Calculated properties

When CdZrO2Br2 (space group P4mm, No. 99) is calculated with r²SCAN+rVV10, the unit cell volume (Z = 1) is 113.4 Å³ and the volume per atom is 18.90 Å³.
We ran HSE06+D3(BJ) on SOF2 (space group Pca21) and found that its volume of the conventional unit cell (16 atoms) is 279.1 Å³.